r2SCAN+rVV10 gives GeTeSe [Cc] a net magnetic moment μ of 0.0 μB/atom.
r²SCAN gives SrAgZn2F8 [I-4] a net magnetic moment μ of 0.1 μB/atom.
r²SCAN gives cubic Ni24Pt5 [I-43m] a net magnetic moment μ of 0.7 μB/atom.
r²SCAN predicts that ZnZrF6 [Fm-3m] has a net magnetic moment μ of 0.0 μB/atom.
r²SCAN predicts that orthorhombic K2N2Si [Ibam] has a net magnetic moment μ of 0.0 μB/atom.
r2SCAN+rVV10 gives tetragonal BaCoGa [P4/nmm] a net magnetic moment μ of 0.1 μB/atom.
LDA gives tetragonal FeIn3Ir4 [P4/mmm] (biaxially strained by +2.4% in the (001) plane, cell otherwise fixed) a net magnetic moment μ of 0.5 μB/atom.
r²SCAN predicts that cubic FeTeTi [F-43m] has a net magnetic moment μ of 0.0 μB/atom.
r²SCAN predicts that monoclinic Cl4Cu7S3 [Cm] has a net magnetic moment μ of 0.0 μB/atom.
r2SCAN+U gives tetragonal CuLi2O4V [I-42m] a net magnetic moment μ of 0.0 μB/atom.
r2SCAN+rVV10 predicts that monoclinic AsCuF5 [C2/c] has a net magnetic moment μ of 0.0 μB/atom.
LDA predicts that L12 Mn3Pt ([110] axis strained uniaxially by +1.2%) has a net magnetic moment μ of 2.6 μB/atom.